DFT results

When Os₂AcTl₃O₉ (space group P-3m1, #164) is calculated with DFT (r2SCAN), the energy above the convex hull is 85 meV per atom, the atomization energy per atom is 4.87 eV atom⁻¹, the DOS(E_F) is 0.42 per eV per atom, the bare Sommerfeld coefficient is 14.8 mJ/(mol K²), the calculated density is 10.14 g cm⁻³ and the energy of formation including the spin-orbit interaction is -1.403 eV atom⁻¹.
We ran PBEsol+DMFT on CrTaZrC (space group P-6m2, #187) and found that its coefficient of the T-linear term in the electronic heat capacity is 16.680 mJ/(mol K²).
We ran harmonic phonons (r²SCAN+rVV10, with PBEsol+U's Born charges) on VS₃ (space group P2₁/m, #11) and found that its ratio of the frequencies just above and just below the lowest phonon gap in r2SCAN (1 for a gapless spectrum) is 1.45, its r2SCAN ZPE is 49.4 meV per atom, its entropy of lattice vibrations at 298 K at the r2SCAN level is 96.4 J/(mol K) and its harmonic heat capacity at 298 K by r2SCAN is 85.6 J/(mol K).
We ran r²SCAN+rVV10 on Cs₂SiSe₄ (space group C2/m, #12) and found that its vib. entropy (50 K) is 70.0 J/(mol K), its vib. entropy (100 K) is 146.3 J/(mol K), its vib. entropy (200 K) is 244.3 J/(mol K), its vib. entropy (298 K) is 308.0 J/(mol K), its vib. entropy (600 K) is 425.6 J/(mol K) and its vib. entropy (1000 K) is 513.8 J/(mol K).
When SrMg2Au2In (space group P-3m1) is calculated with DFT (r2SCAN), the energy above the convex hull is 69 meV per atom, the atomization energy per atom is 2.98 eV atom⁻¹, the DOS(E_F) is 0.36 per eV per atom, the bare Sommerfeld coefficient is 5.16 mJ/(mol K²), the calculated density is 7.62 g cm⁻³ and the energy of formation including the spin-orbit interaction is -0.575 eV atom⁻¹.
When HfNpLa₂N₄ (space group P2/m, #10) is calculated with DFT (r2SCAN), the energy above the convex hull is 7 meV per atom, the atomization energy per atom is 6.38 eV atom⁻¹, the DOS(E_F) is 0.39 per eV per atom, the bare Sommerfeld coefficient is 7.44 mJ/(mol K²), the calculated density is 10.12 g cm⁻³ and the energy of formation including the spin-orbit interaction is -1.669 eV atom⁻¹.
We ran r²SCAN+rVV10 on TlI-type TlBr and found that its vib. entropy (50 K) is 35.2 J/(mol K), its vib. entropy (100 K) is 65.2 J/(mol K), its vib. entropy (200 K) is 98.6 J/(mol K), its vib. entropy (298 K) is 118.2 J/(mol K), its vib. entropy (600 K) is 153.0 J/(mol K) and its vib. entropy (1000 K) is 178.4 J/(mol K). Experimentally, TlBr (Pm-3m) has a standard entropy of 29.5 cal/(mol K) (298 K).
When ZnO₃H₄ (space group P31c, #159) is calculated with a learned potential, harmonic, on a structure that the potential relaxed and DFT didn't, the upper-to-lower edge frequency ratio of the lowest phonon band gap (machine-learning potential, 1 if no gap) is 1.23, the zero-point energy from a machine-learned potential is 192.1 meV per atom and the vibrational entropy at 298 K by a learned potential is 124.0 J/(mol K).
When Ta4Nb3 (space group P6/mmm) (-3.6% biaxial strain in the (0001) plane) is calculated with PBEsol+DMFT, the coefficient of the T-linear term in the electronic heat capacity is 11.424 mJ/(mol K²).
We ran r²SCAN, harmonic, at constant volume on Zr₇Hf₆AsN₁₂ (space group P-6m2, #187) and found that its harmonic heat capacity at 298 K by r2SCAN is 512 J/(mol K).
When Al₂CoFe₄ (space group R-3m, #166) is calculated with r²SCAN, harmonic, at constant volume, the harmonic heat capacity at 298 K by r2SCAN is 155.4 J/(mol K).
When BiNiSc₂ (space group Amm2, #38) is calculated with PBEsol+DMFT, the coefficient of the T-linear term in the electronic heat capacity is 5.388 mJ/(mol K²).
We ran DFT (r2SCAN) on perovskite-type Rh₃LaB and found that its C_V at 50 K is 39.0 J/(mol K), its C_V at 100 K is 76.5 J/(mol K), its C_V at 200 K is 101.5 J/(mol K), its C_V at 298 K is 111.5 J/(mol K), its C_V at 600 K is 121.0 J/(mol K) and its C_V at 1000 K is 123.5 J/(mol K).
When AlY₃O₆ (space group Cmc2₁, #36) is calculated with a learned potential, quasi-harmonic to first order, at constant pressure, on a structure that the potential relaxed and DFT didn't, the molar heat capacity C_p at 300 K using a machine-learning force field is 190 J/(mol K).
When Al₄Ag₅Ca₂ (space group Fmmm, #69) is calculated with DFT (r2SCAN), the energy above the convex hull is 89 meV per atom, the atomization energy per atom is 3.19 eV atom⁻¹, the DOS(E_F) is 0.39 per eV per atom, the bare Sommerfeld coefficient is 10.2 mJ/(mol K²) and the calculated density is 5.29 g cm⁻³.
When SnRuSc (space group Cmcm, #63) is calculated with DFT (r2SCAN), the energy above the convex hull is 92 meV per atom, the atomization energy per atom is 5.09 eV atom⁻¹, the DOS(E_F) is 0.52 per eV per atom, the bare Sommerfeld coefficient is 3.66 mJ/(mol K²), the calculated density is 7.65 g cm⁻³ and the energy of formation including the spin-orbit interaction is -0.564 eV atom⁻¹.
We ran PET-MAD, harmonic, at constant volume, on a structure that the potential relaxed and DFT didn't on Cu₅Si₂ (space group C2/m, #12) and found that its harmonic heat capacity at 298 K by a learned potential is 161.0 J/(mol K).
We ran DFT (r2SCAN) on ZnMgSr₂ (space group P4/mmm, #123) and found that its energy above the convex hull is 75 meV per atom, its atomization energy per atom is 1.76 eV atom⁻¹, its DOS(E_F) is 0.80 per eV per atom, its bare Sommerfeld coefficient is 7.56 mJ/(mol K²) and its calculated density is 3.33 g cm⁻³.
When Ti2SiPTe2 (space group P-4m2) is calculated with PBEsol+DMFT, the coefficient of the T-linear term in the electronic heat capacity is 5.664 mJ/(mol K²).
When glassy B₂₉Cu₁₀Fe₆₁ is calculated with DFT (r2SCAN) (remark: a learned potential made the glass), the vibrational entropy (300 K) is 2.80 k_B per atom and the zero-point energy per atom is 54.5 meV per atom.
When Mn₂P₃O₁₂ (space group R-3, #148) is calculated with r²SCAN+U, the energy above the convex hull is 82 meV per atom, the DOS(E_F) is 0.43 per eV per atom, the bare Sommerfeld coefficient is 17.3 mJ/(mol K²) and the calculated density is 3.24 g cm⁻³.
We ran PBEsol+DMFT on WV₄C₄N (space group R-3m, #166) and found that its coefficient of the T-linear term in the electronic heat capacity is 14.85 mJ/(mol K²).
We ran DFT (r2SCAN) on ScPdAg (space group Cmcm) and found that its energy above the convex hull is 8 meV per atom, its atomization energy per atom is 4.27 eV atom⁻¹, its DOS(E_F) is 0.51 per eV per atom, its bare Sommerfeld coefficient is 3.63 mJ/(mol K²) and its calculated density is 8.21 g cm⁻³.
We ran DFT (r2SCAN) on MoYN₃ (space group P2₁/m, #11) and found that its C_V at 50 K is 13.0 J/(mol K), its C_V at 100 K is 37.5 J/(mol K), its C_V at 200 K is 72.0 J/(mol K), its C_V at 298 K is 91.5 J/(mol K), its C_V at 600 K is 113.5 J/(mol K) and its C_V at 1000 K is 120.5 J/(mol K).
When LuPt2Si2 (space group I4/mmm) is calculated with DFT (r2SCAN), the energy above the convex hull is 62 meV per atom, the atomization energy per atom is 6.02 eV atom⁻¹, the DOS(E_F) is 0.52 per eV per atom, the bare Sommerfeld coefficient is 6.15 mJ/(mol K²), the calculated density is 12.34 g cm⁻³ and the energy of formation including the spin-orbit interaction is -0.999 eV atom⁻¹.
We ran DFT (r2SCAN) on Cu8Ge3 (space group C2/m) and found that its energy above the convex hull is 62 meV per atom, its atomization energy per atom is 3.83 eV atom⁻¹, its DOS(E_F) is 0.31 per eV per atom, its bare Sommerfeld coefficient is 8.1 mJ/(mol K²) and its calculated density is 8.72 g cm⁻³.
When antifluorite Na₂O is calculated with PET-OMAD-S (machine-learned potential), the mean linear thermal expansivity at 300 K is 26.16 ×10⁻⁶ K⁻¹, the mode-averaged Grüneisen parameter at T = 300 K is 1.421, the constant-pressure heat capacity (Cp) at 300 K is 69.42 J/(mol K) and the S(298.15 K) is 76.56 J/(mol K). In experiments on it, the heat capacity is 68.2 J/(mol K) (C1 type, 298 K) and the standard entropy is 75.04 J/(mol K) (298 K).
When NbV2Sn (space group Ama2) is calculated with DFT (r2SCAN), the energy above the convex hull is 44 meV per atom, the atomization energy per atom is 4.89 eV atom⁻¹, the DOS(E_F) is 0.75 per eV per atom, the bare Sommerfeld coefficient is 7.12 mJ/(mol K²), the calculated density is 7.79 g cm⁻³ and the energy of formation including the spin-orbit interaction is -0.129 eV atom⁻¹.
We ran DFT (r2SCAN) on In₃Ir₂Sr₄ (space group C2/m, #12) and found that its energy above the convex hull is 82 meV per atom, its atomization energy per atom is 3.60 eV atom⁻¹, its DOS(E_F) is 0.57 per eV per atom, its bare Sommerfeld coefficient is 12.15 mJ/(mol K²), its calculated density is 6.71 g cm⁻³ and its energy of formation including the spin-orbit interaction is -0.412 eV atom⁻¹.
We ran DFT (r2SCAN) on Ga₂ZnIrSr (space group P4/mmm, #123) and found that its energy above the convex hull is 87 meV per atom, its atomization energy per atom is 3.68 eV atom⁻¹, its DOS(E_F) is 0.58 per eV per atom, its bare Sommerfeld coefficient is 6.85 mJ/(mol K²), its calculated density is 7.27 g cm⁻³ and its energy of formation including the spin-orbit interaction is -0.460 eV atom⁻¹.
When MgY2Co2 (space group Immm) (at 1.5 GPa) is calculated with PBEsol+DMFT, the coefficient of the T-linear term in the electronic heat capacity is 7.725 mJ/(mol K²).
We ran r²SCAN+rVV10 on Cu2GeTe3 (space group Fdd2) and found that its energy above the convex hull is 19 meV per atom, its atomization energy per atom is 3.40 eV atom⁻¹, its DOS(E_F) is 0.07 per eV per atom, its bare Sommerfeld coefficient is 1.02 mJ/(mol K²), its calculated density is 6.11 g cm⁻³ and its energy of formation including the spin-orbit interaction is -0.088 eV atom⁻¹. As measured, Cu2GeTe3 (phase not stated) has a formation enthalpy of -92 kJ/mol (298 K, EMF). As measured, Cu2GeTe3 (tetragonal ZnS-type) has a density of 6.168 g/cm³ (X-ray).